Simulation summary

BaTi3(BO3)4 (C2) / HSE06 / max abs(m) in Ti atomic spheres: 0.68 Bohr magnetons
CuNiGaF6 (P-31c) / r²SCAN+U / AFM ordering temperature (TN): 0.55 K / magnetic transition temperature (MFA): 0.91 K / Weiss constant θ: -1.0 K / magnon bandwidth W: 0.25 meV / largest spin-wave velocity: 0.17 km/s / lowest magnon propagation speed: 0.05 km/s
NiCu5 (C2/m) / r²SCAN / average net Bader charge per Ni atom: -0.09 e / average net Bader charge per Cu atom: 0.02 e
Cd2Sn2SbAs3 (C2), Fe replacing Sn / the study of a defect (r²SCAN+rVV10, against HSE06's band edges) / ΔHf of the defect at EF = E_VBM + Eg/2 in its most favorable growth limit: 1.43 eV / defect formation energy at mid-gap on the lowest-energy site under the most favorable growth conditions: 1.43 eV
Cu4BiP10 (R3m) / r²SCAN / net spin moment: 0.00 μB per atom
TiPt2Al (P4/mmm), (001) plane strained biaxially by -1% / HSE06 (remark: without LO-TO splitting) / highest phonon wavenumber at q = 0 (without LO–TO splitting): 372 cm^-1
Sr2ReRhO6 (R-3) / optB88-vdW / calculated bandgap energy: 0.00 eV
CaSn2Te3 (Immm), (010) surface, 9.4 Å film / PET-OMat-S (machine-learned potential) / surface energy: 0.23 J m-2